Calculated properties

Crystal; Space group; System; Theory; Remark; Result
ZrO glass (atomic ratio Zr:O = 33.3:66.7); -; Ca(Zr), mean over sites; HSE06 hybrid DFT; "this method failed its lab check; a learned potential made the glass"; "transition level above valence band (0/-1) 2.20 eV; transition level below conduction band (0/-1) 3.01 eV; transition level above valence band (-1/-2) 1.18 eV; transition level below conduction band (-1/-2) 4.03 eV; transition level above valence band (0/-2) 1.69 eV; transition level below conduction band (0/-2) 3.52 eV"
V₂Zn₄O₉; P2₁; v(O), site 2a at 0.01 0.18 0.08; DD-RSH-CAM; further charges may be stable; "transition level above valence band (+2/+1) 2.60 eV; transition level below conduction band (+2/+1) 3.05 eV; transition level above valence band (+1/0) 5.49 eV"
Ruddlesden-Popper Al₂La₂SrO₇; I4/mmm; Al(La); r²SCAN with HSE06 band edges; -; "transition level above valence band (+1/0) 0.90 eV; transition level below conduction band (+1/0) 3.48 eV"
CuGePS; R3m; N(S); r²SCAN with HSE06 band edges; -; "transition level above valence band (0/-1) 0.05 eV; transition level below conduction band (0/-1) 0.59 eV"
6H-ZnS; P6₃mc; Znᵢ; r²SCAN with HSE06 band edges; further charges may be stable; "transition level above valence band (+2/+1) 2.27 eV; transition level below conduction band (+2/+1) 1.12 eV; transition level above valence band (+1/0) 2.39 eV; transition level below conduction band (+1/0) 1.00 eV"
CuYSe₂; P2/m; N(Se), site 2n at 0.26 0.5 0.17; r²SCAN with HSE06 band edges; -; "transition level above valence band (0/-1) 0.03 eV; transition level below conduction band (0/-1) 1.58 eV"
A-La₂O₃; -; N(O)-Hf(La) associate; HSE06 hybrid DFT; a level of Hf_La–N_O(-1) may be missing; "transition level above valence band (0/-1) 4.89 eV; transition level below conduction band (0/-1) 0.42 eV"
heidornite (Na₂Ca₃B₅O₁₈S₂H₂Cl); -; V(Cl); DD-RSH-CAM; -; "transition level above valence band (+1/-1) 6.98 eV; transition level below conduction band (+1/-1) 3.07 eV"
double perovskite TiMgLa₂O₆; -; V(Ti); r²SCAN with HSE06 band edges; further charges may be stable; "transition level above valence band (-2/-3) 1.49 eV; transition level below conduction band (-2/-3) 3.45 eV; transition level above valence band (-3/-4) 1.66 eV; transition level below conduction band (-3/-4) 3.28 eV"
diamond (C); -; Cᵢ-Cᵢ associate; r2SCAN meta-GGA; -; "transition level above valence band (+1/0) -0.07 eV; transition level above valence band (0/-1) 4.08 eV"
AlO glass (atomic ratio Al:O = 40:60); -; Si(Al), mean over sites; HSE06 hybrid DFT; "this method failed its lab check; a learned potential made the glass"; "transition level above valence band (+1/0) 5.24 eV; transition level below conduction band (+1/0) 0.23 eV; transition level above valence band (0/-1) 4.28 eV; transition level below conduction band (0/-1) 1.19 eV; transition level above valence band (+1/-1) 4.76 eV; transition level below conduction band (+1/-1) 0.71 eV"
half-Heusler CoHfSb; -; Ge(Sb); r²SCAN with HSE06 band edges; -; "transition level above valence band (0/-1) 0.03 eV; transition level below conduction band (0/-1) 1.45 eV"
Bi2P4O13; C2/c; F on O's site, site 8f at 0.11 0.49 0.39; DD-RSH-CAM; further charges may be stable; "transition level above valence band (+1/0) 5.60 eV; transition level below conduction band (+1/0) 2.60 eV; transition level above valence band (0/-1) 5.86 eV; transition level below conduction band (0/-1) 2.34 eV"
Cd₃Te₂Se; Cc; V(Te), site 4a at 0.38 0.25 0.64; HSE06 hybrid DFT; further charges may be stable; "transition level above valence band (+2/0) 1.03 eV; transition level below conduction band (+2/0) 0.44 eV"
Zr₂BaF₁₀; C2/c; V(F), site 8f at 0.15 0.21 0.07; r²SCAN with HSE06 band edges; -; "transition level above valence band (+1/0) 7.29 eV; transition level below conduction band (+1/0) 1.00 eV; transition level above valence band (0/-1) 7.68 eV; transition level below conduction band (0/-1) 0.62 eV"
Nb₂Mg₃O₈; Cmce; Co(Mg), site 8e at 0.25 0.13 0.25; HSE06 hybrid DFT; -; "transition level above valence band (-1/-2) 5.76 eV; transition level below conduction band (-1/-2) 0.35 eV"
BeCN₂; I-42d; Hᵢ; HSE06 hybrid DFT; -; "transition level above valence band (+1/-1) 2.94 eV; transition level below conduction band (+1/-1) 2.87 eV"
brannerite-type V₂MgO₆; -; vanadium antisite on the magnesium site; DD-RSH-CAM; -; "transition level above valence band (+1/0) 3.06 eV; transition level below conduction band (+1/0) 2.32 eV"
zinc-blende Si₀.₅Ge₀.₅; -; Fᵢ-V(Si) associate, an ordered alloy; HSE06 hybrid DFT; "v_Si–F_i(+1) can rearrange into a lower defect; v_Si–F_i(0) can rearrange into a lower defect"; "transition level above valence band (+1/0) 0.31 eV; transition level below conduction band (+1/0) 0.78 eV"
AlCdAsSe; R3m; V(Se); HSE06 hybrid DFT; -; "transition level above valence band (+2/0) 0.58 eV; transition level below conduction band (+2/0) 1.43 eV"
cubic V₂HfO₇; Pa-3; Mo(V); r²SCAN with HSE06 band edges; further charges may be stable; "transition level above valence band (+1/0) 3.41 eV; transition level below conduction band (+1/0) 0.73 eV"
YO glass (atomic ratio Y:O = 40:60); -; Si(Y), mean over sites; HSE06 hybrid DFT; "this method failed its lab check; a learned potential made the glass"; "transition level above valence band (+1/-1) 4.23 eV; transition level below conduction band (+1/-1) 1.01 eV"
ordered ZnTe₀.₅Se₀.₅; R3m; Te(Zn), site 3a at 0 0 0; HSE06 hybrid DFT; -; "transition level above valence band (-1/-2) 1.16 eV; transition level below conduction band (-1/-2) 0.39 eV"
cubic Mg₃As₂; Ia-3; Se(As), site 24d at 0.27 0 0.25; HSE06 hybrid DFT; -; "transition level above valence band (+1/0) 2.02 eV; transition level below conduction band (+1/0) 0.03 eV"
MgPdPt2O6; Cmmm; N on O's site, site 8p at 0.21 0.37 0; DD-RSH-CAM; -; "transition level above valence band (0/-1) 1.54 eV; transition level below conduction band (0/-1) 1.10 eV"
HoNaRb₂F₆; I4/m; V(F), site 4e at 0 0 0.26; r²SCAN with HSE06 band edges; 4f levels left out; "transition level above valence band (+1/0) 7.03 eV; transition level below conduction band (+1/0) 1.86 eV; transition level above valence band (0/-1) 8.52 eV; transition level below conduction band (0/-1) 0.37 eV"
monoclinic HfO₂; P2₁/c; Zr(Hf)-Ta(Hf) associate; r2SCAN meta-GGA; -; "transition level above valence band (+1/0) 3.85 eV; transition level above valence band (0/-1) 4.31 eV"
SnCuLa₃Se₇; P6₃; V(La); r²SCAN+rVV10 with HSE06 band edges; -; "transition level above valence band (-2/-3) 1.10 eV; transition level below conduction band (-2/-3) 1.08 eV"
CdBeTe2; I-42d; In on Cd's site; r²SCAN+rVV10 with HSE06 band edges; -; "transition level above valence band (+1/0) 1.77 eV; transition level below conduction band (+1/0) 0.96 eV; transition level above valence band (0/-1) 1.97 eV; transition level below conduction band (0/-1) 0.76 eV"
WMoO6; Amm2; O vacancy, site 4e at 0.5 0.24 0.34; DD-RSH-CAM; further charges may be stable; "transition level above valence band (+2/+1) 2.81 eV; transition level below conduction band (+2/+1) 0.83 eV"
stannite SnCdCu₂S₄; -; Li(Cd); r²SCAN with HSE06 band edges; -; "transition level above valence band (0/-1) 0.06 eV; transition level below conduction band (0/-1) 1.00 eV"
Ca₂SrTe₃; Immm; Hᵢ; r²SCAN+rVV10 with HSE06 band edges; -; "transition level above valence band (+1/-1) 1.05 eV; transition level below conduction band (+1/-1) 1.28 eV"